Calculated properties

- Fe6ZnSi in P4/mmm: DFT-r2SCAN cell volume V (Z = 1) 93.57 Å³, volume per atom 11.70 Å³
- TaBiV2O10 in Pm: DFT-PBE cell volume V (Z = 1) 196.6 Å³
- Sc3SiTe2 in C2/m: DFT-r2SCAN cell volume V (24 atoms) 574.3 Å³
- Ac3TlO in Pm-3m: r2SCAN+rVV10 cell volume V 147.2 Å³, number of atoms in the cell 5
- CaPb2O3 in Immm: DFT-r2SCAN cell volume V 197.3 Å³, number of atoms in the cell 12
- Li2AgPS4 in I-42m: optB88-vdW cell volume V 318.6 Å³, number of formula units Z 2
- Ca2MnSbO6 in P-1: r2SCAN+U cell volume V (20 atoms) 234.6 Å³, volume per atom 11.73 Å³
- CaTlInBr2Cl2 in Cm: DFT (LDA) (remark: doubtful: it relaxed to a cell whose proportions differ from the given one's by over 8%) cell volume V (Z = 2) 383.6 Å³
- MgSnCl6 in R-3: DFT-HSE06 cell volume V (hexagonal axes, 24 atoms) 582.4 Å³
- rhodium vanadate in I41md: DFT-r2SCAN cell volume V 242.9 Å³, number of atoms in the cell 24
- B8 aluminium phosphide: DFT-PBE cell volume V 64.94 Å³, number of atoms in the cell 4
- PdSn2 in I41/acd: DFT-r2SCAN cell volume V (48 atoms) 1048 Å³